DFT results

Within r2SCAN+D3(BJ), Ta4NbW (space group #12) (+0.8% biaxial strain in the (010) plane) is found to have a density of electronic states g(E) within roughly 0.2 eV on either side of the Fermi level of 1.096 states/eV per atom, a strain energy per atom of 2.180 meV/atom and a ⟨σ∥⟩ (tension positive) of 2.481 GPa.